DFT results

Formula	Space group	Method	Result
CuMnP$_2$Sr	P3m1, #156	DFT (r2SCAN)	atomic volume 19.7 Å3/atom
O$_6$Sn$_2$SrZn	R3, #146	hybrid DFT (HSE06)	calculated smallest direct band-gap energy E$_g$,dir 3.20 eV; density 6.52 g cm⁻³
NbAl	P-3m1	PBE+SOC	DOS within ~0.2 eV of E$_F$ 0.701 states/eV per atom; average Fermi velocity 3.986 10⁵ m/s
BrK$_5$Sb$_2$	I4/mcm, #140	r2SCAN+rVV10	net magnetization 0.00 Bohr magnetons per atom
InLiSb	F-43m, #216	DFT (r2SCAN)	α$_{sol}$ (flat surface) 32 %; LSPR quality factor −ε′/ε″ (λ = 300 nm) 1.44; spectral reflectance at 300 nm 66 %; visible light transmittance of a film 10 nm thick 17 %
Ba2Ca2Bi2O	I4/mmm	r2SCAN+rVV10	formation energy -1.81 eV/atom
NaBaSb	P-62m	DFT (PBE)	density 4.36 g cm⁻³; E$_{compound}$ − E$_{competing}$ phases -88 meV/atom; E$_{coh}$ 2.76 eV/atom
CdMgTe$_2$	P-4m2, #115	DFT (PBE)	calculated band gap E$_g$ 1.41 eV